DFT-PBE gives LaPt5 (P6/mmm) a unit cell volume (Z = 1) of 114.2 Å³. DFT-r2SCAN gives Pd2AgAl (I4/mmm) a cell volume (8 atoms) of 120.4 Å³. DFT-r2SCAN predicts that Tl3AsO4 (P63) has a cell volume of 341.6 Å³ and a number of formula units Z of 2. PBE+D3(BJ) gives TiHfS4 (P3m1) a cell volume (6 atoms) of 121.4 Å³. r2SCAN+rVV10 predicts that La3SnO (Pm-3m) has a unit-cell volume (5 atoms) of 127.7 Å³. DFT-PBEsol gives Au2CdGeS3Se (Cm) a unit cell volume (16 atoms) of 360.1 Å³. DFT-PBEsol gives Ca2IrRhO6 (C2/m) a conventional cell volume of 221.5 Å³, a number of atoms in the cell of 20 and a volume per atom of 11.07 Å³. DFT-PBEsol gives Sb2AlP2As (P3m1) a cell volume V (6 atoms) of 167.5 Å³.